When Y4AgAl12 in #229 is calculated with r2SCAN, the reflectivity for light of wavelength 450 nm is 64 %, the reflectivity for light of wavelength 550 nm is 58 %, the reflectivity for light of wavelength 633 nm is 60 % and the reflectivity for light of wavelength 650 nm is 60 %.
We ran the bands' velocities (r²SCAN, with PBEsol's spin-orbit correction) on Sc3PtCu2 in P-3m1 (spin-orbit: if heavy) and found that its r²SCAN intraband plasma frequency with spin-orbit coupling correction, if any is 3.98 eV.
When MgSb4O8 in P-1 is calculated with HSE06, the formation energy is -1.33 eV atom⁻¹.
We ran r2SCAN on Cd2ScTaO6 in P21/c and found that its mean Bader atomic volume of cadmium is 13.9 Å^3, its mean Bader atomic volume of scandium is 8.2 Å^3, its mean Bader atomic volume of tantalum is 8.8 Å^3 and its mean Bader atomic volume of oxygen is 12.5 Å^3.
When CuMnPtO6 in P-31c is calculated with HSE06, the calculated E_g (direct) is 0.16 eV.
We ran HSE06 + spin-orbit coupling on n-type conduction in AuAsTe in #29 and found that its thermoelectric power (TEP) at 600 K with doping of 1e+18 per cubic centimetre is -515 uV/K, its thermoelectric power (TEP) at 600 K with doping of 1e+19 per cubic centimetre is -323 uV/K, its thermoelectric power (TEP) at 600 K with doping of 1e+20 per cubic centimetre is -155 uV/K and its thermoelectric power (TEP) at 600 K with doping of 1e+21 per cubic centimetre is -79 uV/K.
When KLiZn2O3 in #136 is calculated with r2SCAN, the n(K 3p) per atom summed over filled states is 6.0, the barycentre of the filled part of the K 3p band referenced to the valence band edge E_v is -12.81 eV, the n(Zn 3d) per atom summed over filled states is 9.9, the barycentre of the filled part of the Zn 3d band referenced to the valence band edge E_v is -4.66 eV, the n(O 2p) per atom summed over filled states is 5.4 and the barycentre of the filled part of the O 2p band referenced to the valence band edge E_v is -2.15 eV.
When Ge(001)/NiGe(001) heterointerface with C atoms occupying Ge sites (1.03×10¹⁴ atoms/cm²) is calculated with r2SCAN (remark: another sort of site lies lower; the Fermi level reaches a band edge; an idealized interface; this method failed its lab check), the n-type SBH is 0.32 eV and the φ_B,p is 0.03 eV.
We ran r2SCAN on La2Mn2O3Se2 in #139 and found that its n(O 2p) per atom summed over filled states is 4.9, its barycentre of the filled part of the O 2p band referenced to the valence band edge E_v is -3.94 eV, its n(Se 4p) per atom summed over filled states is 4.9 and its barycentre of the filled part of the Se 4p band referenced to the valence band edge E_v is -3.03 eV.
We ran r2SCAN on the (010) surface of Y2MnFeO6 in #14 and found that its E_surf is 1.36 J/m2.
We ran r2SCAN on Zr64Cu36 metallic glass (remark: a learned potential made the glass; this method failed its lab check) and found that its total thermal conductivity κ at 300 K is 5.10 W m-1 K-1, its electron thermal conductivity at 300 K is 4.46 W m-1 K-1 and its lattice thermal conductivity at 300 K is 0.64 W m-1 K-1.
When La2PtCu3As4 in #115 is calculated with r2SCAN, the calculated electronic band gap E_g with SOC included is 0.00 eV.
We ran Meep, on r²SCAN with the gap of HSE06 on La2ZrTiO4N2 in Pc and found that its zone efficiency of a planar lens at 532 nm is 67 %.
We ran PBEsol on Mg5ZnO6 in #187 ((11-20) plane strained biaxially by +2%) and found that its elastic strain energy is 4.811 meV/atom and its average in-plane normal stress (+ tensile, − compressive) is 3.659 GPa.
We ran r2SCAN on DyFe4Si2 in Pnnm and found that its ρλ figure of merit along the worst transport axis is 22.3 ×10⁻¹⁶ Ω m² and its current spin polarization is 67 %.
When CsScCl3 in #194 is calculated with r²SCAN+rVV10, the 3d-projected local density of states at the Fermi level per eV per scandium atom is 1.37 and the 3p-projected local density of states at the Fermi level per eV per chlorine atom is 0.047.
When BaCrTeO6 in #5 is calculated with r2SCAN, the magnetization M is 0.00 μB per atom.
When the (10-13) surface of 2H epsilon-gallium selenide is calculated with r²SCAN+rVV10 (remark: may be polar), the E_surf is 0.80 J/m2.
We ran r2SCAN on Cs5IO6 in #12 and found that its ΔE_hull is 0.0 meV/atom, its crystal binding energy relative to isolated atoms is 3.08 eV atom⁻¹, its density is 5.36 g/cm³ and its formation energy E_f calculated with spin–orbit coupling (SOC) is -1.269 eV atom⁻¹.
When Pt2TiO6 in #10 is calculated with HSE06, the calculated E_g (direct) is 3.06 eV, the density is 6.03 g/cm³ and the decomposition energy (negative if stable) is 59 meV/atom.
We ran r2SCAN on LiCaGdS3 in #12 and found that its n(Gd 5d) per atom summed over filled states is 1.9, its n(Gd 4f) per atom summed over filled states is 7.1, its barycentre of the filled part of the Gd 4f band referenced to the valence band edge E_v is -4.01 eV, its n(S 3p) per atom summed over filled states is 5.0 and its barycentre of the filled part of the S 3p band referenced to the valence band edge E_v is -1.75 eV.
We ran r2SCAN on Ca2MnN3 in #15 (T/K = 600) and found that its lattice component of thermal conductivity (κ_l) is 1.5 W m-1 K-1, its isotopically pure lattice thermal conductivity is 1.5 W m-1 K-1, its lattice thermal conductivity at a grain size of 100 nm is 1.5 W m-1 K-1, its lattice thermal diffusivity is 0.53 mm²/s, its volumetric heat capacity at constant volume is 2.86 MJ/(m³ K) and its heat-capacity-weighted mean anharmonic linewidth relative to frequency (%) is 7.1.
When Mg4MnTe4Se in #82 is calculated with r²SCAN+rVV10, the B/G ratio is 3.07, the speed of sound (longitudinal) is 3.90 km/s, the transverse acoustic velocity is 1.86 km/s, the average elastic wave velocity v_m is 2.09 km/s, the Θ_D is 197 K and the glass limit of κ_lat is 0.43 W m-1 K-1.
We ran r²SCAN+rVV10 on Sn2(SO4)F2·H2O in P21/c and found that its calculated smallest direct gap including spin–orbit coupling (SOC) is 4.20 eV.